DFT results

| crystal | symmetry | system | functional | remark | result | measured |
|---|---|---|---|---|---|---|
| CoIrHfSc | F-43m, #216 | under biaxial strain of +2% in the (110) plane, other dimensions fixed | PBEsol+DMFT | - | Sommerfeld constant 16.564 mJ/(mol K²) | - |
| AlCu6O8Cl | R-3m, #166 | - | DFT (r2SCAN) | - | convex hull distance ΔE_hull 27 meV/atom; cohesion energy 4.30 eV atom⁻¹; density of states at the Fermi level 0.10 per eV per atom; band value of the electronic specific heat coefficient 3.7 mJ/(mol K²); crystal density 5.32 g/cm^3 | - |
| CoRu4Mo | P-6m2, #187 | - | PBEsol+DMFT | - | Sommerfeld constant 27.402 mJ/(mol K²) | - |
| Ca2MnIr3Ga4 | P-4m2 | - | DFT (r2SCAN) | - | convex hull distance ΔE_hull 59 meV/atom; cohesion energy 4.60 eV atom⁻¹; density of states at the Fermi level 0.46 per eV per atom; band value of the electronic specific heat coefficient 10.9 mJ/(mol K²); crystal density 9.04 g/cm^3; formation enthalpy with spin-orbit coupling -0.576 eV atom⁻¹ | - |
| RhSc | P4/mmm, #123 | - | PBEsol+DMFT | - | Sommerfeld constant 1.692 mJ/(mol K²) | RhSc (CsCl type, Pm-3m): Sommerfeld coefficient 1.57 mJ/(mol K²) |
| IrNiBaAs2 | F222, #22 | - | PBEsol+DMFT | - | Sommerfeld constant 9.915 mJ/(mol K²) | - |
| MAB phase Mn2AlB2 | Cmmm | - | DFT (r2SCAN) | - | convex hull distance ΔE_hull 0.0 meV/atom; cohesion energy 4.88 eV atom⁻¹; density of states at the Fermi level 0.36 per eV per atom; band value of the electronic specific heat coefficient 4.20 mJ/(mol K²); crystal density 5.49 g/cm^3 | - |
| PbAu2Y2 | P42/mnm, #136 | - | DFT (r2SCAN) | - | convex hull distance ΔE_hull 3 meV/atom; cohesion energy 4.45 eV atom⁻¹; density of states at the Fermi level 0.28 per eV per atom; band value of the electronic specific heat coefficient 3.35 mJ/(mol K²); crystal density 10.82 g/cm^3; formation enthalpy with spin-orbit coupling -0.892 eV atom⁻¹ | - |
| amorphous Sn0.56Mg0.23Zn0.16W0.05O1.66 | - | - | r2SCAN+rVV10 | a learned potential made the glass | vibrational entropy (300 K) 2.37 k_B per atom; phonon zero-point energy 68.3 meV/atom | - |
| Ba2AsP | Cm, #8 | - | r2SCAN+rVV10 | - | heat capacity at 50 K and constant volume 46.4 J/(mol K); heat capacity at 100 K and constant volume 76.0 J/(mol K); heat capacity at 200 K and constant volume 92.0 J/(mol K); heat capacity at 298 K and constant volume 96.0 J/(mol K); heat capacity at 600 K and constant volume 98.8 J/(mol K); heat capacity at 1000 K and constant volume 99.6 J/(mol K) | - |
| Ti6CSb2(111) surface | Fm-3m, #225 | thickness t = 4.8 Å | PBEsol+DMFT | - | Sommerfeld constant 47.592 mJ/(mol K²) | - |
| Ni3YGe2 | C2/m, #12 | - | DFT (r2SCAN) | - | convex hull distance ΔE_hull 0.0 meV/atom; cohesion energy 4.93 eV atom⁻¹; density of states at the Fermi level 0.50 per eV per atom; band value of the electronic specific heat coefficient 7.02 mJ/(mol K²); crystal density 7.69 g/cm^3 | - |